DFT (PBEsol) predicts that orthorhombic TiCo6Al6 (Immm) has a conventional cell volume of 324.0 Å³, a number of atoms in the cell of 26 and a volume per atom of 12.46 Å³.
DFT (r2SCAN) gives orthorhombic CaV4O6 (Cmcm) a cell volume V (Z = 4) of 454.1 Å³.
r2SCAN+rVV10 predicts that tetragonal La2Sb (I4/mmm) has a unit-cell volume (Z = 4) of 389.9 Å³.
DFT (r2SCAN) predicts that triclinic ordered Hf0.5Ti0.5O2 (P1) has a unit cell volume (24 atoms) of 268.8 Å³.